With DFT (r2SCAN), we obtain for kesterite-type copper zinc silicon selenide an average on-site IFC (Cu) of 63 N/m, an average on-site IFC (Zn) of 99 N/m, an average on-site IFC (Si) of 218 N/m and an average on-site IFC (Se) of 151 N/m.
With hybrid DFT (HSE06), we obtain for CuFeCl5 [P-1] a calculated E_g (direct) of 2.55 eV.
With DFT-PBEsol, we obtain for Au1 Cu1 Pd4 Sn4 [Pm, #6] (+1.2% uniaxial deformation along [010]) an average volume per atom of 19 A^3/atom.
Calculations on Mg2 Pd5 Sn1 [Pbam, #55] with DFT (r2SCAN) yield a n(Pd 4d) per atom summed over filled states of 9.5, a mean energy of the filled palladium 4d states measured from the Fermi level of -3.16 eV, a n(Sn 5s) per atom summed over filled states of 1.4, a mean energy of the filled tin 5s states measured from the Fermi level of -8.49 eV, a n(Sn 5p) per atom summed over filled states of 3.0 and a mean energy of the filled tin 5p states measured from the Fermi level of -3.95 eV.
Calculations on S4 Sc1 Ti2 [C2/m, #12] with DFT (r2SCAN) yield a shortest Ti–S bond length of 2.42 Å and a shortest Sc–S bond length of 2.56 Å.
Calculations on Ru4 Si2 Y1 [P4_2/mnm, #136] with DFT (r2SCAN) yield an unscreened intraband plasma energy of 2.89 eV, an energy of the lowest plasmon mode of 19.71 eV, an α_s (opaque sample) of 40 %, a visible light transmittance of a 10 nm film of 14 %, a width of the hyperbolic frequency range of 0.00 eV and a mean interband ε″ (800–2500 nm) of 41.
Calculations on B1 N3 Ti4 [Pm-3m, #221] with DFT-PBEsol yield a calculated bandgap energy of 0.0 eV.
With DFT-PBEsol, we obtain for AuPd2In3 [P4/mmm] an E_f of -0.4 eV per atom.
Calculations on Mg2 Mn1 Te3 [Cc, #9] with r²SCAN+rVV10 yield an absolute local spin moment on Mn including SOC of 4.38 Bohr magnetons.
Calculations on K1 O3 Os1 [R-3, #148] with hybrid DFT (HSE06) yield a calculated E_g (direct) of 2.21 eV.
With r²SCAN+U, we obtain for a disordered solid solution of LaSc0.375V0.625O3 [P2_1/c, #14] an average volume per atom of 13 A^3/atom.
With DFT (r2SCAN), we obtain for Sc2PdB6 [Pbam] an orbital-resolved DOS at E_F for Sc 3d (eV⁻¹ per Sc atom) of 0.51, an orbital-resolved DOS at E_F for Pd 4d (eV⁻¹ per Pd atom) of 0.51 and an orbital-resolved DOS at E_F for B 2p (eV⁻¹ per B atom) of 0.17.